First-principles data

PBEsol run on LaSbO2Te (I4mm, tetragonal) finished: cell volume (10 atoms) = 195.5 Å³
r²SCAN run on LiLu2Ir (Fm-3m, cubic) finished: conventional cell volume = 309.3 Å³, number of formula units Z = 4
BLYP run on Y3Au2Si (P4/mmm, tetragonal) finished: cell volume V = 144.5 Å³, number of atoms in the cell = 6
r²SCAN run on Sr2RhCu2 (Immm, orthorhombic) finished: unit cell volume (10 atoms) = 220.6 Å³
rev-vdW-DF2 run on HfPtTe4 (P2/m, monoclinic) finished: conventional cell volume = 176.9 Å³, number of formula units Z = 1, volume per atom = 29.49 Å³
r²SCAN run on NiZrWN4 (Imma) finished: cell volume = 329.0 Å³, number of formula units Z = 4, volume per atom = 11.75 Å³
PBE run on rock-salt RbH (Fm-3m) finished: cell volume V (Z = 4) = 221.3 Å³, volume per atom = 27.66 Å³
r²SCAN run on Li2TiN2 (P4_2/nmc, tetragonal) finished: unit cell volume = 100.8 Å³, number of formula units Z = 2
r²SCAN+rVV10 run on CsLi2Cl3 (P-4m2, tetragonal) finished: conventional cell volume = 148.0 Å³, number of atoms in the cell = 6, volume per atom = 24.66 Å³
HSE06 run on Mn3HgS2Te2 (P3m1) (remark: not the ground state) finished: unit cell volume (8 atoms) = 225.2 Å³
r²SCAN run on In3GaAl2As5P (Cm, monoclinic) finished: cell volume (24 atoms) = 601.1 Å³
r²SCAN run on NbIrCuAl (F-43m, cubic) finished: unit cell volume = 233.8 Å³, number of atoms in the cell = 16, volume per atom = 14.61 Å³